Computed values

At the r²SCAN level, TiRu2MoN4 (P-3m1) shows a unit-cell volume of 79.69 Å³ and a number of formula units Z of 1. At the r²SCAN level, monoclinic K₃Ag₂Zr₄F₂₃ (P2₁/c, no. 14) shows a unit-cell volume (64 atoms) of 890.2 Å³. According to r2SCAN+rVV10, monoclinic In₂SiS₅ (C2/m, no. 12) has a unit-cell volume (64 atoms) of 1507 Å³. At the r²SCAN level, tetragonal Cs₂MgI₂Br₂ (I4/mmm, no. 139) shows a unit-cell volume of 569.7 Å³, a number of atoms in the cell of 14 and a volume per atom of 40.69 Å³. According to LDA, tetragonal NaMg₄SbBi₂ (P4/mmm, no. 123) has a unit-cell volume (Z = 1) of 230.9 Å³. At the r²SCAN level, rhombohedral Cd₄S₂SeTe (R3m, no. 160) shows a unit-cell volume (hexagonal axes) of 684.5 Å³ and a number of formula units Z of 3. At the PET-OMat-S (machine-learned potential) level, rhombohedral MgZn₃S₃Te (R3m, no. 160) shows a unit-cell volume (hexagonal axes) of 555.1 Å³ and a number of atoms in the cell of 24. At the r2SCAN+U level, CuAlO3 (Fddd) shows a unit-cell volume (80 atoms) of 764.0 Å³. At the GFN1-xTB (tight binding) level, tetragonal Nb₈Rh (I4/mmm, no. 139) shows a unit-cell volume (18 atoms) of 329.5 Å³. According to r²SCAN, hexagonal CsPtSb (P-6m2, no. 187) has a unit-cell volume of 104.7 Å³, a number of formula units Z of 1 and a volume per atom of 34.89 Å³. At the r²SCAN level, Hg2Zn3CdSe6 (P1) shows a unit-cell volume (Z = 1) of 309.4 Å³. At the r²SCAN level, monoclinic Cu₂CdSiTeSe₃ (Cm, no. 8) shows a unit-cell volume (Z = 2) of 379.7 Å³ and a volume per atom of 23.73 Å³.